First-principles data

Al2 Pd2 Sr1 [I4/mmm] by GGA-PBEsol → unit-cell volume 200.8 Å³, number of formula units Z 2